Calculated properties

| compound | space group | system | method | remark | E$_{form}$ [eV] |
|---|---|---|---|---|---|
| Cr2 V1 W1 | P4/mmm | neutral v$_{\mathrm{V}}$ center, 32 atoms per supercell, pure elements as reference | HSE06 | doubtful: it includes the strain energy of another functional's geometry | 5.25 |
| Mn3Pd5 | Cmmm | neutral Mn vacancy, Mn-rich | r2SCAN | - | 2.40 |